Calculations on CoPt4Fe3 (I4/mmm) with EAM (force field) (remark: not the ground state) yield a cell volume V (Z = 2) of 205.5 Å³.
With PBEsol, we obtain for Ba4GaO (Pmn21) a cell volume V of 456.8 Å³, a number of atoms in the cell of 12 and a volume per atom of 38.06 Å³.
With PBEsol, we obtain for hexagonal NbMoSi (P-62m) a cell volume V (Z = 3) of 136.0 Å³.
With PBEsol, we obtain for tetragonal TiNbN2 (P4/mmm) a cell volume V of 39.73 Å³ and a number of atoms in the cell of 4.
With r²SCAN, we obtain for orthorhombic TaZnAl (Amm2) a cell volume V (Z = 8) of 358.8 Å³ and a volume per atom of 14.95 Å³.
With CHGNet 0.3.0 (machine-learned potential), we obtain for tetragonal TaWCo6 (P4/mmm) a cell volume V (8 atoms) of 94.99 Å³ and a volume per atom of 11.87 Å³.
Calculations on Ni2TiSn (Fm-3m) with r2SCAN+rVV10 yield a cell volume V (16 atoms) of 221.1 Å³ and a volume per atom of 13.82 Å³.
Calculations on orthorhombic Nb3VO8 (Cmmm) with PBE yield a cell volume V (24 atoms) of 278.8 Å³.
With r²SCAN, we obtain for triclinic NaBiCl4 (P-1) a cell volume V (Z = 2) of 319.6 Å³.
Calculations on orthorhombic ScTaC (Pmmn) with r²SCAN yield a cell volume V (Z = 2) of 92.64 Å³.
Calculations on orthorhombic PdNiGeSi (Pmn21) with PET-OMat-S (machine-learned potential) yield a cell volume V (8 atoms) of 115.3 Å³ and a volume per atom of 14.41 Å³.
With PBEsol, we obtain for trigonal InMnVF6 (P312) a cell volume V (9 atoms) of 148.2 Å³ and a volume per atom of 16.46 Å³.
Calculations on K2AsS3 (C2/m) with r2SCAN+rVV10 yield a cell volume V (Z = 4) of 720.2 Å³.
With r2SCAN0, we obtain for tetragonal HgZnTe2 (I-42d) a cell volume V of 500.9 Å³ and a number of atoms in the cell of 16.
With r²SCAN, we obtain for NaAlSn2Sb4 (I-4) a cell volume V of 557.0 Å³, a number of formula units Z of 2 and a volume per atom of 34.81 Å³.
With r²SCAN, we obtain for NiSi2 (Fm-3m) a cell volume V (12 atoms) of 156.1 Å³ and a volume per atom of 13.01 Å³.
Calculations on cubic perovskite KMgF3 with r²SCAN yield a cell volume V of 63.16 Å³ and a number of atoms in the cell of 5.
With r²SCAN, we obtain for tetragonal YTi2Ga2 (I4/mmm) a cell volume V of 196.7 Å³ and a number of formula units Z of 2.
With r2SCANh, we obtain for tetragonal CeCu2Si2 (I4/mmm) a cell volume V of 165.6 Å³ and a number of atoms in the cell of 10.
Calculations on triclinic SnHgS2 (P-1) with LDA yield a cell volume V of 178.4 Å³ and a number of formula units Z of 2.
With PBEsol, we obtain for tetragonal In3Ge (I4/mmm) a cell volume V (8 atoms) of 189.1 Å³.
Calculations on cubic PtPdSi (F-43m) with TM yield a cell volume V of 182.0 Å³ and a number of atoms in the cell of 12.
Calculations on cubic V3Mo (Fm-3m) with r²SCAN yield a cell volume V (Z = 4) of 220.7 Å³.
Calculations on CaRuSn (P4/nmm) with PBEsol yield a cell volume V (Z = 2) of 138.6 Å³.